Calculated properties

At the r2SCAN level, rhombohedral Ba4 Nb2 O12 Te1 (R3m) shows an ordinary refractive index of 2.121 and a refractive index nc (E ∥ c) of 2.002.

According to r2SCAN, rhombohedral O12 P3 Ta1 Ti1 (R3c) has an ordinary refractive index of 1.839 and a refractive index nc (E ∥ c) of 1.798.

According to r2SCAN, rhombohedral Al1 Ga1 P2 (R3m) has an ordinary refractive index of 2.890 and a refractive index nc (E ∥ c) of 2.881.

According to r2SCAN, tetragonal Mg2 S4 Se1 Zn3 (I-4m2) has an ordinary refractive index of 2.205 and a refractive index nc (E ∥ c) of 2.173.